Within DFT (PBEsol), KCuH2 (C2/m, no. 12) (uniaxially strained by +3% along [001], zero transverse strain) is found to have a lowest optical phonon at the zone centre (negative if imaginary) of 62.71 cm⁻¹, a mean electronic relative permittivity of 4.575 and a long-wavelength refractive index (mean over directions) of 2.139. Within SevenNet-l3i5 (machine-learned potential), CaAuBi (P63mc) (on the lattice of CaAuSb) is found to have a lowest optical phonon at the zone centre (negative if imaginary) of 45.33 cm⁻¹.